Within r²SCAN, Zn2Mn2GeO8 (space group C2/m) is found to have a volume of the conventional unit cell of 266.2 Å³ and a number of formula units Z of 2.